Calculated properties

MnPd$_{4}$Al$_{5}$ intermetallic (space group P4/mmm) by DFT-r2SCAN → C$_{11}$ 188 GPa, C$_{12}$ 120 GPa, C$_{13}$ 136 GPa, C$_{33}$ 170 GPa, C$_{44}$ 96.3 GPa, C$_{66}$ 93.7 GPa
TlMnCl$_{3}$ (thallium manganese chloride) (space group Pnma) by r2SCAN+U+rVV10 → C$_{11}$ 37.3 GPa, C$_{12}$ 22.7 GPa, C$_{13}$ 25.5 GPa, C$_{22}$ 54.1 GPa, C$_{23}$ 20.9 GPa, C$_{33}$ 45.8 GPa